Computed values

Calculations on Th(111) deposited on rhombohedral LaAlO3(0001) with r²SCAN+rVV10 (remark: this method failed a lab check: work of separation) yield a work of separation of 1.49 J/m².
With r²SCAN+rVV10, we obtain for SnSe2(0001) deposited on BaTiSi3O9(0001) a work of separation of 0.300 J/m², a shortest distance across of 2.85 Å and an interface dipole of -0.0190 eV.
With r²SCAN+rVV10, we obtain for SrTe(100) deposited on CuInS2(110) a work of separation of 0.48 J/m², a shortest distance across of 2.77 Å and an interface dipole of -1.44 eV.
With r²SCAN+rVV10, we obtain for CaO2H2(0001) deposited on Cs2O(0001) a work of separation of 0.179 J/m², a shortest distance across of 2.73 Å and an interface dipole of -0.0627 eV.
With r²SCAN+rVV10, we obtain for Fe(110) on N-ended δ-MoN-type MoN(11−20) a work of separation of 2.80 J/m², a work of adhesion (at most twice the metal's surface energy) of 2.80 J/m², a contact angle of 90.8 degrees and a spacing of 0.913 Å.
Calculations on BaWO4(001) deposited on Rb2HgO2(001) with r²SCAN+rVV10 yield a work of separation of 0.513 J/m², a shortest distance across of 2.72 Å and an interface dipole of 2.30 eV.
Calculations on Fm-3m Ag(110) on Pnma ScAlO3(001), fit 4 with r²SCAN+rVV10 (remark: this method failed a lab check: work of separation) yield a work of separation of 0.991 J/m².
With r²SCAN+rVV10, we obtain for P-4m2 InGaSb2(100) [zincblende (110)] on P42/mnm CoF2(100) a work of separation of 0.676 J/m², a shortest distance across of 2.03 Å and an interface dipole of -0.601 eV.
Calculations on Pm-3m NdZn(110) on Fd-3m La2Hf2O7(110) with r²SCAN+rVV10 (remark: this method failed a lab check: work of separation) yield a work of separation of 1.10 J/m².
With r²SCAN+rVV10, we obtain for P63/mmc MoSe2(0001) on Fm-3m CaO(100) a work of separation of 0.404 J/m², a shortest distance across of 3.22 Å and an interface dipole of 0.402 eV.
With r²SCAN+rVV10, we obtain for Pm-3m ZrRh3(111) on Fm-3m Rh(111) a work of separation of 5.27 J/m², a shortest distance across of 2.68 Å and a contact potential of -0.612 eV.
Calculations on MnIr(112) deposited on SrPd2(110) with r²SCAN+rVV10 yield a work of separation of 3.48 J/m², a shortest distance across of 2.62 Å and a contact potential of 0.47 eV.